Computed values

When the (10-10) face of AgIn3Ir2Y3 in P-62m (d_slab = 13.1 Å) is calculated with PBEsol (remark: doubtful), the electronic DOS in a window of about ±0.2 eV centered on the Fermi energy is 0.571 states/eV per atom.